AlN (aluminium nitride), +1% (0001) biaxial strain by GGA-PBEsol -> (0001) out-of-plane strain -0.635 %